{"compound": "TiPdSi", "space_group": "P-6m2", "method": "HSE06 hybrid DFT", "bulk modulus [GPa]": 179}
{"compound": "Ba3Hf2S7", "space_group": "I4/mmm", "method": "PET-OMat-S (machine-learned potential)", "bulk modulus [GPa]": 62}